1. monoclinic I2Br [C2], +3% [010] uniaxial strain, lateral dimensions fixed: rVV10 minimum optical phonon frequency ω_min at the Γ point (imaginary modes negative) 25.13 cm-1
2. monoclinic AuAgSr2 [P21/m]: r²SCAN reflectivity for light of wavelength 450 nm 46 %, reflectivity for light of wavelength 550 nm 52 %, reflectivity for light of wavelength 633 nm 55 %, reflectivity for light of wavelength 650 nm 55 %
3. hexagonal Ti2AlC(0001)/tetragonal strontium hydride chloride (001): r2SCAN+rVV10 (remark: this method failed a lab check: work of separation) work per unit area to separate the interface into two free surfaces 0.95 J m-2
4. rhombohedral GaSc3O6 [R-3], Zr_Sc: r2SCAN with HSE06 band edges (remark: further charges may be stable) transition level ε(+/0) measured from the VBM 5.43 eV, transition level ε(+/0) measured down from the CBM 0.83 eV